DFT results

Compound, Symmetry, Functional, B/G, Longitudinal acoustic velocity [km/s], Transverse acoustic velocity [km/s], Mean sound speed [km/s], Characteristic Debye temperature Θ [K], Minimum lattice thermal conductivity [W m⁻¹ K⁻¹]
tetragonal RbAg₅Se₃, "P4/nbm, tetragonal", DFT-r2SCAN, 3.38, 2.79, 1.29, 1.45, 152, 0.37